Computed values

crystal  space group  system  method  defect acceptor ionization energy E$_A$ − E$_V$ from DD-RSH-CAM [eV]  DD-RSH-CAM depth of the defect's deepest level from the nearer band edge [eV]  DD-RSH-CAM donor ionization energy of interstitial hydrogen (level below E$_C$) [eV]  DD-RSH-CAM defect formation energy of the +1 hydrogen interstitial at the valence band edge (relative to gaseous H$_2$) [eV]
Ga$_{11}$AlO$_{18}$  Cm  interstitial H atom (H$_{\mathrm{i}}$)  the study of a defect in DD-RSH-CAM (with r²SCAN+rVV10's lattice and size correction)  5.53  0.47  0.47  -3.44